Ta4IrCu3 (space group Pmmm); HISS+SOC; volume per atom 15 A^3/atom